Simulation summary

When holes in HgO (P3221) is calculated with PBEsol on HSE06 bands + SOC, the m*_cond ∥ a at T = 300 K is 2.0 m_0 and the inertial (conductivity) effective mass parallel to c at 300 K is 1.4 m_0.

When electrons in the conduction band of BaZn(CO3)F2 (P63/m, no. 176) is calculated with PBEsol on HSE06 bands, the m*_cond ∥ a at T = 300 K is 0.52 m_0 and the inertial (conductivity) effective mass parallel to c at 300 K is 0.58 m_0.